DFT results

When Hf2TiO6 (P4_2/mnm) is calculated with DFT (r2SCAN), the energy above hull (E_hull) is 50 meV atom⁻¹, the cohesive energy is 7.42 eV/atom, the ρ is 7.82 g cm⁻³ and the spin-orbit-corrected formation energy per atom is -3.591 eV/atom.

When RbAlCl6 (P1) is calculated with DFT (r2SCAN), the average high-frequency dielectric constant is 2.372 and the directionally averaged long-wavelength refractive index is 1.540.

We ran r2SCAN+rVV10 on R-3m HgIn(01-12) on R-3m Bi(01-12) and found that its work of separation per unit area is 0.769 J/m^2, its minimum interfacial distance is 3.19 Å and its work function difference (HgIn minus Bi) is -0.00648 eV.

We ran hybrid DFT (HSE06) on a configurationally random alloy of CuB0.875Ga0.125Se2 (I-42d) and found that its E_c(k ≈ (0.23, 0, 1)) − E_VBM is 2.61 eV.

When Ba2Mg2Sb2O (P6_3/mmc) is calculated with r2SCAN+rVV10, the energy above hull (E_hull) is 78 meV atom⁻¹, the cohesive energy is 3.98 eV/atom, the ρ is 4.89 g cm⁻³ and the spin-orbit-corrected formation energy per atom is -1.618 eV/atom.

When 6H-ZnSe (P63mc) is calculated with DFT (r2SCAN), the n (E ⊥ c) is 2.523 and the n_c is 2.527. In the lab, ZnSe (F-43m) shows a refractive index of 2.41 (at 10600 nm) and a refractive index of 2.4 (infrared).

We ran r2SCAN+SOC on negative charge carriers (e⁻) in Sr2PtTiO6 (I4/m) (remark: The undoped crystal's own electrons and holes change the coefficient by 10 μV/K or more up to 10¹⁸ per cm³ at 900 K, and the second set's often at heavier doping and lower temperature too. Those values hang on the gap, and on giving electrons and holes the same relaxation time. r2SCAN usually makes a gap too narrow. HSE06 gives these bands a gap of 2.48 eV) and found that its Seebeck coefficient at 900 K and a carrier concentration of 1e+18 cm⁻³ is -688 uV/K, its Seebeck coefficient at 900 K and a carrier concentration of 1e+19 cm⁻³ is -503 uV/K, its Seebeck coefficient at 900 K and a carrier concentration of 1e+20 cm⁻³ is -308 uV/K and its Seebeck coefficient at 900 K and a carrier concentration of 1e+21 cm⁻³ is -132 uV/K.

We ran DFT (r2SCAN) on Mn2Cu (Immm) and found that its ΔH_f is 0.0 eV/atom.

We ran DFT (r2SCAN) on Y3PtAl3 (C2/m) and found that its volume-normalized absorption cross section of a small nanosphere in water (400–700 nm) is 24 μm²/μm³ and its volume-normalized absorption cross section of a small nanosphere in water (700–1350 nm) is 6.9 μm²/μm³.

When BaAg(SO4)2 (P-1) is calculated with DFT (r2SCAN), the m*_h (25° off [1−10]) is 5.5 m_e, the hole mass 30° off the bc-plane normal is 6.2 m_e and the m*_h (2° off [011]) is 13 m_e.

When Ba8Ge2AsP (I4/mmm) is calculated with mBEEF, the cell volume per atom is 41 Å^3/atom.

When Ca5Sm2Rh(401) surface (C2/m) is calculated with DFT-PBEsol, the γ_surf is 0.6 J/m^2.